Within r²SCAN, NbO₄Sb [No. 88] is found to have a conventional cell volume of 304.4 Å³ and a number of atoms in the cell of 24.
Within MACE-MPA-0 (machine-learned potential), HgCuSTe [R3m] is found to have a unit cell volume (hexagonal axes, Z = 6) of 627.1 Å³.
Al₂Fe₂Mn₆Nb₂TaZr₂ [No. 82] was studied in r²SCAN, where its conventional cell volume equals 913.8 Å³ and its number of formula units Z equals 4.
Within r2SCAN+D4, LuTe₃ (lutetium tritelluride) [No. 2] is found to have a unit cell volume of 812.6 Å³ and a number of atoms in the cell of 24.
minium (red lead) was studied in r²SCAN, where its cell volume V equals 525.3 Å³ and its number of atoms in the cell equals 28.
AlAsB₃N₃ [No. 6] was studied in r²SCAN, where its volume of the unit cell equals 80.23 Å³ and its number of formula units Z equals 1.
Within r²SCAN, AgAuGa2Se4 [I-4] is found to have a volume of the unit cell (Z = 2) of 394.8 Å³.
Within GGA-PBEsol, K2NiF4-type strontium orthotitanate is found to have a conventional cell volume of 187.3 Å³ and a number of formula units Z of 2.
Within r²SCAN, BN (boron nitride) [No. 216] is found to have a cell volume of 47.18 Å³ and a number of atoms in the cell of 8.
Ir₂Ni [No. 164] was studied in GGA-PBEsol, where its unit cell volume (Z = 1) equals 39.00 Å³.
Within PET-OMAD-S (machine-learned potential), As₂LuNa₃ [No. 12] is found to have a unit-cell volume of 259.4 Å³ and a number of atoms in the cell of 12.
Within MACE-MPA-0 (machine-learned potential), AgCu₂Pt [No. 99] is found to have a volume of the conventional unit cell of 57.68 Å³ and a number of formula units Z of 1.
Within r²SCAN, IrScSn₄ [No. 140] is found to have a volume of the unit cell of 542.2 Å³ and a number of atoms in the cell of 24.
elpasolite F₆NaRb₂Y [No. 225] was studied in revPBE, where its unit cell volume (Z = 4) equals 774.7 Å³.
Within r²SCAN, Ba₂O₉SrTi₃ [No. 38] is found to have a unit cell volume (Z = 2) of 379.1 Å³.
Within r²SCAN, Mo₅Nb₆Si [No. 71] is found to have a volume of the conventional unit cell of 396.7 Å³ and a number of atoms in the cell of 24.
Within PET-OMat-S (machine-learned potential), C₂HfNi [No. 129] is found to have a cell volume V (Z = 2) of 80.80 Å³.
Within MACE-MPA-0 (machine-learned potential), AgAlCa₂Te₄ [No. 121] is found to have a cell volume of 613.5 Å³ and a number of atoms in the cell of 16.
Within DFT-LDA, HgMgO₆Zn₄ [No. 5] is found to have a cell volume (Z = 2) of 245.9 Å³.
Within r²SCAN, CaSiN2 [P212121] is found to have a unit cell volume of 190.9 Å³, a number of atoms in the cell of 16 and a volume per atom of 11.93 Å³.
Within PBE+D3(BJ), AlGa₃Se₂Te₂ [No. 156] is found to have a volume of the conventional unit cell of 217.9 Å³ and a number of formula units Z of 1.
Br₆Pb₅S₂ [No. 12] was studied in HSE06+D3, where its conventional cell volume equals 782.3 Å³, its number of atoms in the cell equals 26 and its volume per atom equals 30.09 Å³.
Au₂Ge₂LaZn [No. 164] was studied in SevenNet-0 (machine-learned potential) (remark: doubtful: it relaxed to a cell whose proportions differ from the given one's by over 8%), where its volume of the conventional unit cell (6 atoms) equals 122.0 Å³ and its volume per atom equals 20.33 Å³.
MgPbHfTiO6 [F-43m] was studied in GGA-PBEsol, where its cell volume V (40 atoms) equals 504.0 Å³.
Cu₃MnO₆ [No. 164] was studied in r2SCAN+U, where its volume of the conventional unit cell equals 116.4 Å³, its number of atoms in the cell equals 10 and its volume per atom equals 11.64 Å³.
ordered Cd₀.₅Zn₀.₅Se₀.₅Te₀.₅ [No. 160] was studied in GGA-PBEsol, where its cell volume (hexagonal axes) equals 337.0 Å³ and its number of atoms in the cell equals 12.
CaLa₂O₆Zr [No. 146] was studied in r²SCAN, where its volume of the unit cell (hexagonal axes, Z = 3) equals 449.8 Å³.
Within HSE, HfWO4 [I41md] is found to have a volume of the unit cell of 284.0 Å³ and a number of atoms in the cell of 24.
YbZrWO6 [P4mm] was studied in r²SCAN, where its unit cell volume equals 123.3 Å³, its number of atoms in the cell equals 9 and its volume per atom equals 13.70 Å³.
Within GFN1-xTB (tight binding), Mo₂NbS₈W [No. 187] is found to have a unit cell volume (12 atoms) of 205.9 Å³.
Within GGA-PBE, Mn₄Ni₄P₇ [No. 139] is found to have a cell volume V of 730.2 Å³, a number of atoms in the cell of 60 and a volume per atom of 12.17 Å³.
Within GGA-PBEsol, CrCoAl2 [P4/mmm] is found to have a volume of the unit cell of 49.72 Å³ and a number of atoms in the cell of 4.